formula & symmetry & method & remark & energy of mixing ΔE$_{mix}$ (reference states: Li$_2$O and Li$_2$Se, both in space group Fm$\bar{3}$m) [meV/atom] \\
\hline
cubic Li$_8$SeO$_3$ & Pm$\bar{3}$m & PET-OMAD-S+D3(BJ) (machine-learned potential) & doubtful: the cell and its end members may not have kept one structure & 173.4 \\